titanium monoxide [P-6m2] by CHGNet 0.3.0 (machine-learned potential) -> lowest Γ-point phonon frequency excluding acoustic modes (imaginary reported as negative) 207.4 cm⁻¹
Ag2SnSeS2 [Cmc2_1], conduction electrons by HSE06 + SOC -> maximum power factor divided by relaxation time at 300 K 1.5 ×10¹⁰ W/(m K² s), maximum power factor divided by relaxation time at 600 K 4.0 ×10¹⁰ W/(m K² s), maximum power factor divided by relaxation time at 900 K 7.0 ×10¹⁰ W/(m K² s)
Sn(OH)Cl [C2/m] by r2SCAN+rVV10 -> number of electrons in occupied 1s states per H atom 0.3, occupied H 1s band centre relative to the VBM -7.14 eV, number of electrons in occupied 3p states per Cl atom 5.5, occupied Cl 3p band centre relative to the VBM -2.50 eV
Sr6Al7O16F [I-42d], fluorine-on-oxygen antisite, 16e position (0.07, 0.19, 0.31), grown under conditions most conducive to this defect by r2SCAN with HSE06 band edges -> defect formation energy at the valence band maximum (q = +1) -3.31 eV, defect formation energy at the valence band maximum (q = 0) 1.86 eV, defect formation energy at the valence band maximum (q = -1) 6.46 eV
ZnCN2 [R-3m] by DFT-r2SCAN (remark: doubtful) -> hole effective mass (harmonic mean over directions) 0.877 m₀
Ta3W2Fe [P4/mmm] by DFT-r2SCAN -> number of electrons in occupied 5d states per Ta atom 4.0, Ta 5d-band center vs. E_F (occupied states) -2.43 eV, number of electrons in occupied 5d states per W atom 5.0, W 5d-band center vs. E_F (occupied states) -2.24 eV, number of electrons in occupied 3d states per Fe atom 6.8, Fe 3d-band center vs. E_F (occupied states) -2.16 eV
Be2SeS [I-42d], F on S's site, in the growth that favours it most by r2SCAN with HSE06 band edges -> defect formation energy at the valence band maximum (q = +1) -0.16 eV, defect formation energy at the valence band maximum (q = -1) 6.16 eV
MgIn2Te2Se2 [C2], positive charge carriers (holes) by HSE06 + SOC -> peak τ-scaled power factor σS²/τ at 300 K under the constraint abs(S) ≥ 100 μV K⁻¹ 5.9 ×10¹⁰ W/(m K² s)
perovskite barium zirconium sulfide [Pnma] by r2SCAN+rVV10 and r2SCAN -> frequency of the most intense IR-active phonon 115 cm⁻¹, intensity of the strongest IR band 811 km/mol, ΣI_IR 6171 km/mol, highest polar LO phonon frequency 400 cm⁻¹
BeMg4S4Te [R3m] by PET-OMAD-S (machine-learned potential) -> lowest Γ-point phonon frequency excluding acoustic modes (imaginary reported as negative) 26.72 cm⁻¹
η-carbide Mo6Ni6C by DFT-r2SCAN -> square root of the per-axis mean-square displacement (MSD) of Mo at 0 K 0.034 Å, square root of the per-axis mean-square displacement (MSD) of Ni at 0 K 0.037 Å, square root of the per-axis mean-square displacement (MSD) of C at 0 K 0.053 Å
Mg2Ga2Se3S2 [P-3m1], at 300 K by r2SCAN+rVV10 -> third- to second-order force ratio F_3/F_2 in percent at classical thermal displacements 20, 100 × τ_4ph⁻¹/τ_total⁻¹ for heat-carrying modes 7, percentage of lattice thermal conductivity from wave-like tunnelling 2
Nd2Te5 [Cmcm] by r2SCAN+rVV10 -> imaginary part of the dielectric constant due to interband transitions at 0.5 eV 27, imaginary part of the dielectric constant due to interband transitions at 0.75 eV 12, imaginary part of the dielectric constant due to interband transitions at 1 eV 6.1, imaginary part of the dielectric constant due to interband transitions at 1.25 eV 4.1, imaginary part of the dielectric constant due to interband transitions at 1.5 eV 3.2, imaginary part of the dielectric constant due to interband transitions at 2 eV 2.7
Ta2MoRh [Fm-3m] by DFT-r2SCAN -> electron-phonon coupling strength 0.76, share of the total EPC constant due to the three lowest-frequency phonon branches 44 %, T_c 5.3 K, T_c^aniso 6.1 K, McMillan T_c 5.6 K, Allen–Dynes T_c 5.8 K
zinc sulfide [P6_3mc], ε = +2.4% along [11-20], all other strain components zero by DFT-r2SCAN -> m_e* 0.19 m₀ [measured: unstrained ZnS (phase not stated): electron mass = 0.27 m_e (300 K, zincblende and wurtzite not distinguished)]
hexagonal lithium iodate by r2SCAN shifted to the HSE06 gap -> ordinary refractive index at 589 nm 2.04, refractive index n_c at 589 nm 1.81 [measured: refractive index = 1.88 (α, at 632.8 nm, in the basal plane), refractive index = 1.7826 (at 404.7 nm, along c, 298 K)]
Ra3Fe2CmO9 [P-3m1] by r2SCAN+U -> net magnetic moment 0.00 μB per formula unit
K3HoOs2O9 [P-3m1] by DFT-r2SCAN -> Os spin moment magnitude (with SOC, without 4f moments) 0.30 μB
(100)-oriented fresnoite-type K2V3O8 surface, O-terminated, with K beneath, from the bulk band edges by DFT-HSE06 -> E_vac − E_CBM 3.3 eV
LaNiSn2 [Cmcm] by DFT-r2SCAN -> imaginary part of the dielectric constant due to interband transitions at 3 eV 14, imaginary part of the dielectric constant due to interband transitions at 5 eV 8.8
AuCuIn2Te4 [I-42m] by DFT-PBEsol -> bulk modulus K 51 GPa
TmIr2 [Fd-3m] by DFT-r2SCAN -> electronic density of states N(E_F) with SO coupling 0.65 per eV per atom
AgAl3As2Te2 [P-4m2], positive charge carriers (holes) by r2SCAN + SOC (remark: The undoped crystal's own electrons and holes change the coefficient by 10 μV/K or more up to 10¹⁸ per cm³ at 900 K, and the second set's often at heavier doping and lower temperature too. Those values hang on the gap, and on giving electrons and holes the same relaxation time. r2SCAN usually makes a gap too narrow. HSE06 gives these bands a gap of 1.46 eV) -> absolute Seebeck coefficient S(T = 600 K) at doping level N = 1e+18 cm⁻³ 715 uV/K, absolute Seebeck coefficient S(T = 600 K) at doping level N = 1e+19 cm⁻³ 516 uV/K, absolute Seebeck coefficient S(T = 600 K) at doping level N = 1e+20 cm⁻³ 318 uV/K, absolute Seebeck coefficient S(T = 600 K) at doping level N = 1e+21 cm⁻³ 118 uV/K
(001)-oriented HgIn4Te3 surface [Pmn2_1], HgTe3-terminated, with 3 In beneath and, on the other side, In-terminated, with 3 In beneath by r2SCAN+rVV10 -> mean surface energy γ 0.37 J m-2, average isotropic surface stress (positive = tensile) 0.4 N/m